Computed values

r²SCAN+rVV10 gives K2SnTe4Zr (No. 10) an E_hull of 0.0 meV per atom, a crystal binding energy relative to isolated atoms of 3.66 eV atom⁻¹, a density of states at the Fermi level of 0.05 per eV per atom, a γ_band of 0.88 mJ/(mol K²), a crystal density of 4.89 g/cm3 and an E_form (SOC) of -0.985 eV atom⁻¹.